Computed values

With r2SCAN, we obtain for TaNb14Sn (space group P4/mmm) an energy above hull of 35 meV/atom, a cohesive energy of 6.37 eV/atom, a states at Fermi level of 1.14 per eV per atom, an unenhanced Sommerfeld coefficient of 43.2 mJ/(mol K²), a density of 9.09 g/cm³ and a formation energy with spin-orbit coupling of -0.041 eV/atom.
With PBEsol+DMFT, we obtain for FeB-type TiSi (space group No. 62) an electronic heat capacity coefficient γ of 1.352 mJ/(mol K²).